isotropic Eliashberg theory in PBEsol, with spin-orbit coupling gives NbPo<sub>3</sub> (space group Cmcm) a superconducting temperature by isotropic Eliashberg theory, with spin-orbit coupling of 0.0 K.